First-principles data

r²SCAN+rVV10 gives CsPb(BF4)Br2 (space group P-4m2) a unit cell volume of 210.9 Å³ and a number of atoms in the cell of 9.
r2SCAN gives monoclinic SrZnSb<sub>3</sub> (space group C2/m, no. 12) a unit cell volume (Z = 4) of 583.8 Å³.
r2SCAN predicts that orthorhombic AgCuRu<sub>2</sub>O<sub>6</sub> (space group Immm, no. 71) has a unit cell volume (Z = 4) of 416.4 Å³.
PBEsol predicts that monoclinic SnSi (space group Cm, no. 8) (remark: doubtful: it relaxed to a cell whose proportions differ from the given one's by over 8%) has a unit cell volume of 320.5 Å³ and a number of formula units Z of 6.